Simulation summary

Compound  Space group  Method  Cell volume V [Å³]  Number of atoms in the cell
CoIrSb2P2  Pc  HSE06  206.0  12